First-principles data

C₈H₁₄B₂F₈N₂ in P2₁/c, #14 was studied in HSE06, where its calculated E_g^dir equals 4.59 eV and its calculated band-gap energy (incl. SOC) equals 4.59 eV.